compound	space group	theory	remark	result
In$_3$GaN$_2$As$_2$	Fmm2	PET-OMat-S (machine-learned potential)	-	unit cell volume 664.3 Å³; number of atoms in the cell 32; volume per atom 20.76 Å³
Pd$_2$Ga	Pnma	r2SCAN+rVV10	-	unit cell volume 172.9 Å³; number of formula units Z 4
Cs2Rb2Al5F19	P4/mmm	DFT-r2SCAN	-	unit cell volume 398.4 Å³; number of formula units Z 1
PdSb2	Pa-3	DFT-PBEsol	-	unit cell volume (Z = 4) 269.8 Å³; volume per atom 22.48 Å³
calcite-type ScBO3	R-3c	DFT-r2SCAN	-	unit cell volume (hexagonal axes, Z = 6) 300.3 Å³; volume per atom 10.01 Å³
TiTaRu$_2$Al$_4$	P4mm	r2SCAN-L	-	unit cell volume (Z = 1) 124.8 Å³
CrBrI$_2$	Amm2	rVV10	not the ground state	unit cell volume (Z = 4) 530.1 Å³; volume per atom 33.13 Å³
RbGaHf$_2$O$_6$	P4/mmm	PET-MAD-S 1.6 (machine-learned potential)	-	unit cell volume 145.3 Å³; number of formula units Z 1
monoclinic UCl3F	C2/m, monoclinic	r2SCAN+rVV10	-	unit cell volume (20 atoms) 466.8 Å³; volume per atom 23.34 Å³
In$_2$AlAs$_3$	P3m1	PET-OMAD-S (machine-learned potential)	-	unit cell volume (6 atoms) 158.3 Å³
Ta$_5$Hf$_3$	P4/mmm	PET-OMAD-S (machine-learned potential)	-	unit cell volume 151.7 Å³; number of formula units Z 1
Hf2GeSiO8	I-4m2	DFT-r2SCAN	-	unit cell volume 268.8 Å³; number of formula units Z 2
TaW$_3$CN$_3$	P4mm	DFT (LDA)	-	unit cell volume (8 atoms) 81.33 Å³
Ca$_{10}$N$_4$SeS$_3$	P1	DFT-r2SCAN	-	unit cell volume (18 atoms) 376.9 Å³
GeSi$_7$	R-3m	vdW-DF3-opt2	-	unit cell volume (hexagonal axes) 533.4 Å³; number of formula units Z 3
TaCrIr$_2$	P4/mmm	DFT-r2SCAN	-	unit cell volume 59.36 Å³; number of atoms in the cell 4
Y2Co5P2	P4/mmm	DFT-PBEsol	-	unit cell volume 121.6 Å³; number of formula units Z 1
TlAlNP	Pmc2$_1$	SCAN+rVV10	-	unit cell volume 143.5 Å³; number of formula units Z 2
LiPO$_2$	P4mm	rev-vdW-DF2	-	unit cell volume 44.31 Å³; number of atoms in the cell 4; volume per atom 11.08 Å³
Ag$_4$CuAl$_5$	P4/mmm	DFT-r2SCAN	-	unit cell volume (10 atoms) 158.0 Å³; volume per atom 15.80 Å³
K$_2$In$_2$BiAs	P4mm	r2SCAN+rVV10	-	unit cell volume (6 atoms) 204.2 Å³
TiBH	R-3m	DFT-r2SCAN	-	unit cell volume (hexagonal axes) 140.6 Å³; number of atoms in the cell 18; volume per atom 7.810 Å³
Mn$_2$FePtPd$_2$	P4mm	MACE-MPA-0 (machine-learned potential)	not the ground state	unit cell volume 88.91 Å³; number of formula units Z 1; volume per atom 14.82 Å³
GaAlO$_3$	Pmn2$_1$	DFT-PBE	-	unit cell volume 146.4 Å³; number of formula units Z 2